First-principles data

formula; space group; theory; remark; result
αII-vanadyl phosphate; -; r2SCAN + SOC; -; undoped Seebeck coefficient (900 K) 528 μV/K
rhombohedral CdAlBiTe; R3m; r2SCAN + SOC; The undoped crystal's own electrons and holes change the coefficient by 10 μV/K or more up to 10¹⁸ per cm³ at 300 K, up to 10¹⁹ at 600 K and up to 10¹⁹ at 900 K, and the second set's often at heavier doping and lower temperature too. Those values, of which some even have their sign reversed, hang on the gap, and on giving electrons and holes the same relaxation time. r2SCAN can close a real gap. HSE06 gives these bands a gap of 0.08 eV; "undoped Seebeck coefficient (a, 300 K) -23 μV/K; undoped Seebeck coefficient (a, 600 K) -35 μV/K; undoped Seebeck coefficient (a, 900 K) -44 μV/K; undoped Seebeck coefficient (c, 300 K) -97 μV/K; undoped Seebeck coefficient (c, 600 K) -101 μV/K; undoped Seebeck coefficient (c, 900 K) -95 μV/K"